First-principles data

r²SCAN+rVV10 predicts that orthorhombic Na₂CsTeCl (space group Cmcm) has an energy above hull of 13 meV/atom, a cohesive energy of 2.96 eV/atom, a density of 3.39 g/cm³ and a formation energy with spin-orbit coupling of -1.587 eV/atom.
GGA-PBEsol gives trigonal GaB₂NSb₂ (space group P3m1) a volume of 16.0 Å³ per atom.
r²SCAN+rVV10 predicts that Cd2SnGeAs4 (space group I-4) (at 300 K) has a cubic forces at classical thermal displacements percent of harmonic of 18, a four phonon percent of heat carrying phonons scattering of 17 and a tunnelling percent of conductivity of 1.
r²SCAN gives cubic Hf₃LiAs₄ (space group Pm-3m) a shear modulus of 70 GPa and a Young's modulus of 174 GPa.
r²SCAN gives orthorhombic copper antimony ditelluride (space group Pnma) a density of 6.23 g/cm³, an energy above competing phases of 11 meV/atom and a cohesive energy of 2.84 eV/atom.
r²SCAN+U gives ZnNiO2 (space group R-3m) a distance to the next valence band of its spin of 0.00 eV.
r²SCAN+rVV10 with HSE06 band edges gives cubic ZnS (100)/cubic CaO (100) a valence offset (film less substrate) of 1.17 eV and a conduction offset (film less substrate) of -0.734 eV.
r²SCAN predicts that CaAl2S4 (space group Cccm) (at 600 K) has a frequency below which heat is carried (50%) of 84 cm-1 and a frequency below which heat is carried (90%) of 340 cm-1.
r²SCAN gives cubic VInSr₂O₆ (space group Fm-3m) an energy above hull of 129 meV/atom, a cohesive energy of 5.46 eV/atom and a density of 5.75 g/cm³.
r²SCAN predicts that monoclinic CoMn₃P₄ (space group Pm) has an elastic constant (C44) of 116 GPa, an elastic constant (C55) of 148 GPa, an elastic constant (C66) of 138 GPa, an elastic constant (C15) of 10.9 GPa, an elastic constant (C25) of 11.2 GPa and an elastic constant (C35) of 2.4 GPa.
HSE predicts that orthorhombic Ca₄PNSe (space group Cmcm) has an electronic permittivity of 6.07, a refractive index of 2.46, a birefringence of 0.075, a reflectance below the gap of 0.179 and an electronic polarisability of 23.9 Å³ per formula unit.
r²SCAN predicts that tetragonal Zn₃Au₄Cu (space group I4/mmm) has a colour CIELAB (L*) of 87, a colour CIELAB (a*) of 9, a colour CIELAB (b*) of 15 and a colour CIELAB (C*) of 18.
r²SCAN predicts that tetragonal AlCuPt₂ (space group P4/mmm) has a mean energy of a set of vacancies of 1.30 eV.
r²SCAN gives half-Heusler PbPdZr (space group F-43m) a highest phonon frequency of 201 cm-1, a highest longitudinal phonon frequency at gamma of 201 cm-1, a mean phonon frequency of 135 cm-1, a Debye temperature of the mean phonon frequency of 260 K, a widest phonon gap of 25 cm-1 and a zero point energy of 25.2 meV/atom.
HSE06 + spin-orbit coupling gives holes in the valence band of rock salt magnesium selenide a highest power factor over relaxation time (with a coefficient of at least 100 microvolt per K, 300 K) of 11 ×10¹⁰ W/(m K² s).
r²SCAN+U+rVV10 gives MnSbF2 (space group R-3m) an electrons per atom (filled shells, Mn 3d) of 5.1, a band centre from the Fermi level (filled shells, Mn 3d) of -4.31 eV, an electrons per atom (filled shells, Sb 5s) of 1.9, a band centre from the Fermi level (filled shells, Sb 5s) of -8.87 eV, an electrons per atom (filled shells, Sb 5p) of 3.1 and a band centre from the Fermi level (filled shells, Sb 5p) of -2.40 eV.